Calculated properties

Sr$_{2}$CrTaO$_{6}$ (strontium chromium tantalum oxide) in I4/m, #87; r2SCAN+U; electron DOS mass m$_{de}$: 1.8 m0; electron effective density of states (Nc) at 300 K: 6.1e+19 cm^-3; CB1–CB2 separation within the CBM spin channel: 0.22 eV; hole eff. mass: 3.1 m0; hole DOS effective mass: 4.9 m0; valence-band effective DOS at 300 K: 2.7e+20 cm^-3
Li$_{2}$CaMoF$_{8}$ (lithium calcium molybdenum fluoride) in I-4, #82; r2SCAN+U; electron DOS mass m$_{de}$: 12 m0; electron effective density of states (Nc) at 300 K: 9.9e+20 cm^-3; CB1–CB2 separation within the CBM spin channel: 0.05 eV; opposite-spin CB edge relative to the overall CB minimum: 0.20 eV; hole eff. mass: 7.3 m0; hole DOS effective mass: 4.4 m0